Simulation summary

## olivine-type CaMgGeO₄
r2SCAN results
electron Frohlich coupling: 1.87
electron polaron binding: 137 meV
electron polaron mass: 0.62 m_e
mean longitudinal polar phonon: 71 meV

## Ti2O(PO4)2 (P-1)
r2SCAN results
electron Frohlich coupling: 9.37
hole Frohlich coupling: 8.28
mean longitudinal polar phonon: 92 meV

## LaNbO₄ (lanthanum niobate) (P2/c)
r2SCAN results
electron Frohlich coupling: 3.30
electron polaron binding: 238 meV
electron polaron mass: 4.1 m_e
hole Frohlich coupling: 3.47
hole polaron binding: 250 meV
hole polaron mass: 4.7 m_e

## ordered ZnGe₀.₅Si₀.₅P₂ (I4̄)
r2SCAN results
electron Frohlich coupling: 0.186
electron polaron binding: 8.9 meV
electron polaron mass: 0.55 m_e
hole Frohlich coupling: 0.166
hole polaron binding: 8.0 meV
mean longitudinal polar phonon: 48 meV

## Mg₂ZnSnF₈ (Cmmm)
r2SCAN results
electron Frohlich coupling: 4.66
electron polaron binding: 247 meV
electron polaron mass: 2.5 m_e
hole Frohlich coupling: 8.59
mean longitudinal polar phonon: 50 meV

## La₂MoTe₃O₁₂ (Pnma)
r2SCAN results
electron Frohlich coupling: 7.47
mean longitudinal polar phonon: 46 meV

## PbMo₂O₅(SeO₃)₂ (P1̄)
r2SCAN+rVV10 and r2SCAN results
electron Frohlich coupling: 7.23
hole Frohlich coupling: 5.92
mean longitudinal polar phonon: 46 meV

## BaCa2O3 (P-3m1)
r2SCAN results
electron Frohlich coupling: 2.73
electron polaron binding: 168 meV
electron polaron mass: 1.1 m_e
hole Frohlich coupling: 3.97
hole polaron binding: 249 meV

## La2ThS5 (Pnma)
r2SCAN results
electron Frohlich coupling: 1.57
electron polaron binding: 57 meV
electron polaron mass: 1.0 m_e
hole Frohlich coupling: 1.46
hole polaron binding: 53 meV
hole polaron mass: 0.84 m_e

## BeGeN₂ (Pna2₁)
r2SCAN results
electron Frohlich coupling: 0.646
electron polaron binding: 70 meV
electron polaron mass: 0.41 m_e
hole Frohlich coupling: 1.30
hole polaron binding: 141 meV
hole polaron mass: 1.9 m_e

## Hg2ZnS3 (P3m1)
r2SCAN results
electron Frohlich coupling: 0.326
electron polaron binding: 9.1 meV
electron polaron mass: 0.065 m_e
hole Frohlich coupling: 0.978
hole polaron binding: 28 meV
mean longitudinal polar phonon: 28 meV

## YAgOTe (P4/nmm)
r2SCAN results
electron Frohlich coupling: 0.883
electron polaron binding: 28 meV
electron polaron mass: 0.29 m_e
hole Frohlich coupling: 1.48
hole polaron binding: 48 meV
hole polaron mass: 0.74 m_e

## InAsO₄·H₂O (P1̄)
r2SCAN results
electron Frohlich coupling: 1.91
electron polaron binding: 117 meV
electron polaron mass: 0.55 m_e
hole Frohlich coupling: 6.35
mean longitudinal polar phonon: 59 meV

## AgOCN (silver cyanate) (P2₁/m)
r2SCAN+rVV10 and r2SCAN results
electron Frohlich coupling: 5.81
hole Frohlich coupling: 5.86
mean longitudinal polar phonon: 20 meV

## ErVO4 (I41/a)
r2SCAN results
electron Frohlich coupling: 3.85
electron polaron binding: 259 meV
electron polaron mass: 7.4 m_e
hole Frohlich coupling: 3.93
hole polaron binding: 265 meV
hole polaron mass: 9.5 m_e

## RhSbSe₄ (C2/m)
r2SCAN+rVV10 and r2SCAN results
electron Frohlich coupling: 0.612
electron polaron binding: 12 meV
electron polaron mass: 1.8 m_e
hole Frohlich coupling: 0.398
hole polaron binding: 7.7 meV
hole polaron mass: 0.42 m_e